Calculated properties

At the r²SCAN+D3(BJ) level, W2Zr2S7Se [#156] shows a conventional cell volume of 244.3 Å³ and a number of atoms in the cell of 12.
At the PBEsol level, Sc3Zr3MnBi2 [#189] shows a conventional cell volume of 197.9 Å³ and a number of formula units Z of 1.